Simulation summary

Mg2Ge2As3P (No. 5) / AFQMC on cohesion (with the RPA's size correction) / E_coh (AFQMC) 3.301 eV atom⁻¹ / ratio of the correlation contribution to the total cohesive energy 49 %
MgZn2(AsO4)2 (No. 14), Si_As center / r2SCAN with HSE06 band edges / ZPL energy for electron capture by the 0 charge state 2.82 eV / structural relaxation energy after a defect of charge 0 captures an electron 1.01 eV / average phonon energy ⟨ħω⟩ for electron trapping at a defect of charge 0 75 meV / lower limit on the Huang–Rhys factor for electron capture by a center of charge 0 13.5 / classical electron capture barrier for charge state 0 0.81 eV / emission peak energy for radiative electron capture in charge state 0 1.81 eV
La2Bi4O9 (C2) / r2SCAN meta-GGA / NLO coefficient d_powder 6.65 pm/V / largest nonlinear optical coefficient d with fundamental and second harmonic polarised in the same direction 12.6 pm/V / Miller's delta 0.073 pm/V
FeNi3Zn (C2/m) / r2SCAN meta-GGA / distance between nearest nickel atoms 2.43 Å / nearest-neighbour Fe–Ni distance 2.46 Å / nearest-neighbour Ni–Zn distance 2.48 Å
Sn/AlGaAs2(110) / r2SCAN with HSE06 band edges (remark: this method failed a lab check: a barrier's change between two contacts on one III–V crystal; this method failed a lab check: a barrier's change between two nitrides or other such compounds on Si or Ge) / electron Schottky barrier 0.96 eV / hole Schottky barrier 0.78 eV
Pd9InSn2 (No. 164) / DFT-LDA / density of electronic states g(E) within roughly 0.4 eV on either side of the Fermi level 0.642 states/eV per atom
BaSr2Mn2Si4O14 (No. 5) / r2SCAN+U / number of electrons in occupied 5p states per Ba atom 5.9 / band center ε_5p − E_VBM of occupied Ba states -10.98 eV / number of electrons in occupied 3d states per Mn atom 4.9 / band center ε_3d − E_VBM of occupied Mn states -3.20 eV / number of electrons in occupied 3p states per Si atom 0.9 / band center ε_3p − E_VBM of occupied Si states -5.42 eV
LiO (No. 136), +1.6% uniaxial strain along [100], other dimensions held / HSE06 hybrid DFT / lowest zone-center optical phonon frequency (negative if imaginary) 141.9 1/cm
Mg6MnS8 (No. 225) / r2SCAN meta-GGA / maximum atomic magnetic moment μ_max 3.12 μ_B / volume magnetization μ0M 0.00 T / E(lowest non-FM order) − E(FM) -6 meV per magnetic atom
K2Na2ThO4 (No. 12) / r2SCAN shifted to the HSE06 gap / n at 589 nm along the indicatrix axis 21° from the crystallographic c axis 1.70 / refractive index at 589 nm for light polarized along b 1.73 / 589 nm refractive index along an indicatrix axis inclined at 58° to a 1.79
Hf2CrN (No. 194) / HSE06 hybrid DFT (remark: not the ground state) / magnetic moment per atom 1.05 μB/atom
SrCuSi (No. 129) / DFT-LDA / V/N 20.3 Å³ per atom
Ni3ZnB2(001) surface (No. 12), top layer Zn, then Ni / r2SCAN meta-GGA / vacuum work function 3.74 eV
Na2MnP2O7 (No. 2) / r2SCAN+U / n-type DOS effective mass 0.49 m₀ / conduction-band effective DOS at 300 K 8.7e+18 cm^-3 / energy separation to the next conduction band of the same spin 0.89 eV / effective hole mass for density of states calculations 16 m₀ / effective density of states at the valence band edge at 300 K 1.6e+21 cm^-3 / spacing between the uppermost valence band and the next one of like spin 0.22 eV
SrRh5As2(011) surface (No. 71), top layer a half layer of Sr, then Rh / r2SCAN meta-GGA / direction-averaged surface stress (tensile positive) 1.9 N/m
Ba2V2Se2OF2 (No. 139), +1.5% uniaxial strain along [100] / AM05 (remark: not the ground state; doubtful) / V/N 18.2 Å³ per atom